DFT results

Crystal & Symmetry & Functional & Cell volume per atom [Å^3/atom] \\
\hline
rhombohedral Rb4ScNp3Te8 & R-3m & r²SCAN+rVV10 & 37.6 \\